Computed values

[r²SCAN] Sc2MgZn3 [P4/mmm], (111) surface: electron work function = 3.8 eV
[r²SCAN] ZrAgAl(10-10) slab [P-6m2, #187], terminated by Ag over Al: electron work function = 3.4 eV
[r²SCAN] Fe2CoNi [Fm-3m], (110) surface: electron work function = 4.8 eV
[r²SCAN] nickel disilicide(311) slab [Fm-3m, #225], spin polarization neglected: electron work function = 5.0 eV [experiment: NiSi2 (Fm-3m): work function 5.03 eV]